With DFT-r2SCAN, we obtain for orthorhombic intermetallic TaW$_{2}$Al (space group Immm) a unit cell volume (8 atoms) of 128.4 Å³.

Calculations on cubic Sr$_{3}$Ru$_{4}$Ge$_{4}$ (strontium ruthenium germanide) (space group I$\bar{4}$3m) with DFT-r2SCAN yield a unit cell volume of 457.4 Å³ and a number of atoms in the cell of 22.

Calculations on Ti4Zn (space group Fmmm) with DFT-r2SCAN yield a unit cell volume (Z = 4) of 331.8 Å³.

Calculations on trigonal Zn$_{3}$SiS$_{2}$F$_{6}$ (space group P$\bar{3}$m1) with rev-vdW-DF2 yield a unit cell volume of 193.4 Å³ and a number of atoms in the cell of 12.

With PET-OMat-S (machine-learned potential), we obtain for Hf3TiC4 (space group I4/mmm) a unit cell volume of 192.0 Å³ and a number of formula units Z of 2.

With DFT-HSE06, we obtain for rhombohedral Al$_{4}$GeSiAs$_{4}$ (space group R3m) a unit cell volume (hexagonal axes) of 1360 Å³ and a number of atoms in the cell of 60.

Calculations on monoclinic Ca$_{2}$ZrSnN$_{4}$ (calcium zirconium tin nitride) (space group P2/m) with DFT-r2SCAN yield a unit cell volume of 106.4 Å³ and a number of atoms in the cell of 8.

Calculations on trigonal AuB (gold boride) (space group P$\bar{3}$m1) with DFT-r2SCAN yield a unit cell volume (4 atoms) of 51.97 Å³.